{"formula": "Sr₂Na₂AsPO₈", "sg": "No. 38", "xc": "PBEsol", "volume of the unit cell [Å³]": 406.1, "number of formula units Z": 2}
{"formula": "CuAlSeTe", "sg": "Cc", "xc": "PBEsol", "cell volume (Z = 4) [Å³]": 383.8, "volume per atom [Å³]": 23.99}
{"formula": "AlVW", "sg": "No. 156", "xc": "TM", "unit cell volume [Å³]": 43.79, "number of atoms in the cell": 3, "volume per atom [Å³]": 14.60}
{"formula": "NaCl-type SnSe", "xc": "PBE", "volume of the unit cell [Å³]": 221.9, "number of atoms in the cell": 8, "volume per atom [Å³]": 27.73}